Simulation summary

Q: What does r²SCAN give for AcGaF6 (R-3m, rhombohedral)?
A: The E_above_hull is 1 meV/atom, the cohesive energy E_c is 5.19 eV/atom, the density ρ is 6.67 g/cm³ and the formation energy E_f calculated with spin–orbit coupling (SOC) is -3.735 eV/atom.

Task: estimate the r2SCAN+rVV10 result for C14H13BrO3 (P-1, triclinic).
Answer: E_above_hull 217 meV/atom, cohesive energy E_c 4.98 eV/atom and density ρ 1.68 g/cm³

Task: estimate the r²SCAN result for Ag2PbMgF6 (P2_1/c, monoclinic).
Answer: E_above_hull 41 meV/atom, cohesive energy E_c 3.90 eV/atom, density ρ 6.44 g/cm³ and formation energy E_f calculated with spin–orbit coupling (SOC) -2.306 eV/atom

Q: What does r2SCAN+rVV10 give for RbLaMgTe3 (Cmcm)?
A: The E_above_hull is 16 meV/atom, the cohesive energy E_c is 3.89 eV/atom, the density ρ is 4.62 g/cm³ and the formation energy E_f calculated with spin–orbit coupling (SOC) is -1.483 eV/atom.

Q: What does r²SCAN give for LiMgF3 (R3c, rhombohedral)?
A: The E_above_hull is 13 meV/atom, the cohesive energy E_c is 4.74 eV/atom and the density ρ is 2.97 g/cm³.

Task: estimate the r2SCAN+U result for ZnMnAs2O7 (P21/c).
Answer: E_above_hull 11 meV/atom and density ρ 4.71 g/cm³

Task: estimate the r2SCAN+rVV10 result for BaSr2Ir (Cmcm, orthorhombic).
Answer: E_above_hull 42 meV/atom, cohesive energy E_c 3.57 eV/atom, density ρ 5.54 g/cm³ and formation energy E_f calculated with spin–orbit coupling (SOC) -0.119 eV/atom

Task: estimate the r²SCAN result for Gd6IrO12 (R-3, rhombohedral).
Answer: E_above_hull 0.0 meV/atom, cohesive energy E_c 6.59 eV/atom, density ρ 8.25 g/cm³ and formation energy E_f calculated with spin–orbit coupling (SOC) -3.154 eV/atom

Task: estimate the r2SCAN+rVV10 result for RbCrSnSe4 (Pm, monoclinic).
Answer: E_above_hull 0.0 meV/atom, cohesive energy E_c 3.57 eV/atom, density ρ 4.70 g/cm³ and formation energy E_f calculated with spin–orbit coupling (SOC) -0.871 eV/atom

Q: What does r²SCAN give for TlAgIrF6 (C2, monoclinic)?
A: The E_above_hull is 24 meV/atom, the cohesive energy E_c is 3.60 eV/atom, the density ρ is 6.14 g/cm³ and the formation energy E_f calculated with spin–orbit coupling (SOC) is -1.668 eV/atom.

Q: What does r2SCAN+rVV10 give for C10H13N3O3 (P2_1, monoclinic)?
A: The E_above_hull is 283 meV/atom, the cohesive energy E_c is 4.68 eV/atom and the density ρ is 1.50 g/cm³.

Task: estimate the r2SCAN+rVV10 result for C17H10AgF5N4O2 (P-1).
Answer: E_above_hull 345 meV/atom, cohesive energy E_c 5.11 eV/atom and density ρ 2.10 g/cm³

Task: estimate the r2SCAN+rVV10 result for C20H39N5O7 (P1, triclinic).
Answer: E_above_hull 129 meV/atom, cohesive energy E_c 4.41 eV/atom and density ρ 1.35 g/cm³

Q: What does r2SCAN+U give for Mn3Sb(PO4)4 (Cm, monoclinic)?
A: The E_above_hull is 69 meV/atom, the density ρ is 3.78 g/cm³ and the formation energy E_f calculated with spin–orbit coupling (SOC) is -2.237 eV/atom.

Task: estimate the r2SCAN+rVV10 result for Cs2K2OBr2 (I4/mmm, tetragonal).
Answer: E_above_hull 0.0 meV/atom, cohesive energy E_c 3.02 eV/atom and density ρ 3.57 g/cm³

When CuSeO3·2H2O (P212121) is measured, the density is 3.346 g/cm³ (chalcomenite, single crystal, X-ray).
Task: estimate the r2SCAN+U result for chalcomenite (CuSeO3·2H2O).
Answer: E_above_hull 0.0 meV/atom and density ρ 3.37 g/cm³

In experiments on Mn4Si7 (P-4c2), the density is 5.186 g/cm³ (tetragonal Mn4Si7 type).
Q: What does r²SCAN give for Mn4Si7 (P-4c2, tetragonal)?
A: The E_above_hull is 18 meV/atom, the cohesive energy E_c is 4.39 eV/atom and the density ρ is 5.39 g/cm³.

Q: What does r²SCAN give for SrScO(AsO4) (C2/c)?
A: The E_above_hull is 30 meV/atom, the cohesive energy E_c is 5.62 eV/atom and the density ρ is 4.34 g/cm³.

Q: What does r2SCAN+U+rVV10 give for NaMnGe2Cl8 (P-1, triclinic)?
A: The E_above_hull is 129 meV/atom and the density ρ is 2.79 g/cm³.

Task: estimate the r²SCAN result for CaZrTeO6 (P-31c, trigonal).
Answer: E_above_hull 43 meV/atom, cohesive energy E_c 5.53 eV/atom, density ρ 4.79 g/cm³ and formation energy E_f calculated with spin–orbit coupling (SOC) -2.511 eV/atom

Q: What does r²SCAN give for Na5Ho4Si4O16F (I-4, tetragonal) (remark: 4f levels left out)?
A: The E_above_hull is 0.0 meV/atom and the density ρ is 5.43 g/cm³.

Q: What does r2SCAN+rVV10 give for C10H14O3Se (P-1, triclinic)?
A: The E_above_hull is 180 meV/atom, the cohesive energy E_c is 4.58 eV/atom and the density ρ is 1.76 g/cm³.

Task: estimate the r²SCAN result for K4La3BiO8 (R-3m, rhombohedral).
Answer: E_above_hull 28 meV/atom, cohesive energy E_c 5.02 eV/atom, density ρ 5.17 g/cm³ and formation energy E_f calculated with spin–orbit coupling (SOC) -2.476 eV/atom

In the lab, Ca3Ga3TaSi2O14 (P321) shows a density of 4.63 g/cm³ (langasite type, single crystal, 298 K).
Q: What does r²SCAN give for catangasite (Ca3Ga3TaSi2O14)?
A: The E_above_hull is 4 meV/atom, the cohesive energy E_c is 6.03 eV/atom, the density ρ is 4.63 g/cm³ and the formation energy E_f calculated with spin–orbit coupling (SOC) is -2.907 eV/atom.

Q: What does r2SCAN+U give for MnH2P4O12 (P21/c)?
A: The E_above_hull is 0.0 meV/atom and the density ρ is 2.77 g/cm³.

Q: What does r²SCAN give for ordered Ba0.25Sr0.75SnO3 (Pm, monoclinic)?
A: The E_above_hull is 10 meV/atom, the cohesive energy E_c is 5.19 eV/atom, the density ρ is 6.57 g/cm³ and the formation energy E_f calculated with spin–orbit coupling (SOC) is -2.462 eV/atom.

Task: estimate the r2SCAN+rVV10 result for C10H11NO3S (P-1, triclinic).
Answer: E_above_hull 226 meV/atom, cohesive energy E_c 4.82 eV/atom and density ρ 1.56 g/cm³

Task: estimate the r2SCAN+rVV10 result for La2Mn2Se5 (Ima2).
Answer: E_above_hull 102 meV/atom, cohesive energy E_c 4.83 eV/atom and density ρ 5.46 g/cm³

Task: estimate the r²SCAN result for ordered Mg0.125Zn0.875O (Cm, monoclinic).
Answer: E_above_hull 12 meV/atom, cohesive energy E_c 3.96 eV/atom and density ρ 5.36 g/cm³

Q: What does r2SCAN+rVV10 give for BiCdO2I (P2_1/m, monoclinic)?
A: The E_above_hull is 20 meV/atom, the cohesive energy E_c is 3.40 eV/atom, the density ρ is 7.30 g/cm³ and the formation energy E_f calculated with spin–orbit coupling (SOC) is -1.103 eV/atom.

Q: What does r²SCAN give for Sr2SnS3F2 (Pnma, orthorhombic)?
A: The E_above_hull is 0.0 meV/atom, the cohesive energy E_c is 4.61 eV/atom, the density ρ is 4.22 g/cm³ and the formation energy E_f calculated with spin–orbit coupling (SOC) is -2.429 eV/atom.

Q: What does r2SCAN+U give for CuCr2O5 (C2/c, monoclinic)?
A: The E_above_hull is 124 meV/atom and the density ρ is 5.19 g/cm³.